Formula	Space group	Method	Remark	Result
Cd5Ga2Sb2S5	Imm2	r2SCAN+rVV10	-	magnetic moment per formula unit 0.00 μB
TbTeBr	Pmmn	rev-vdW-DF2	4f moments left out	net magnetic moment per formula unit 0.00 μB
CrB-type ScGa	-	DFT (r2SCAN)	the magnetic order is undecided	net moment 0.19 μB/formula unit
Ni2ZnSi2	P-3m1	DFT (r2SCAN)	-	total spin moment 0.00 μB/formula unit
ScTi3Mn4	Im-3m	DFT (r2SCAN)	-	total spin moment per formula unit 7.53 μB
CuCd$_3$Br$_8$	C2/m	r2SCAN+rVV10	-	net magnetic moment 0.00 μB per formula unit
Ce$_4$N$_4$Te$_3$	Amm2	DFT (r2SCAN)	-	magnetic moment per formula unit 0.00 μB
Tl$_2$FeSbO$_6$	P1	r2SCAN+U	-	net moment 0.00 μB/formula unit
CoAlSi	Pnma	DFT (r2SCAN)	-	net magnetic moment per formula unit 0.00 μB
ScCo$_{12}$B$_6$	R$\bar{3}$m	DFT (r2SCAN)	-	total spin moment per formula unit 9.77 μB
MnPd$_6$Bi	P4/mmm	DFT (r2SCAN)	the magnetic order is undecided	total spin moment 4.90 μB/formula unit
Ca$_{26}$ZnF$_{54}$	Fm$\bar{3}$m	DFT (r2SCAN)	-	total spin moment 0.00 μB per formula unit